Within DFT-PBE, FeRh3N (P4/mmm) is found to have a magnetic moment of 0.00 μB per formula unit.